Computed values

[PBEsol+DMFT] SnInCo (P4/mbm): linear specific heat coefficient γ = 4.668 mJ/(mol K²)
[PBEsol+DMFT] TlCoRhTi (I-4m2): linear specific heat coefficient γ = 25.540 mJ/(mol K²)
[PBEsol+DMFT] Ni3CaSi2 (P6/mmm): linear specific heat coefficient γ = 9.666 mJ/(mol K²)
[PBEsol+DMFT] Zn3Ni3Si (R-3m): linear specific heat coefficient γ = 9.051 mJ/(mol K²)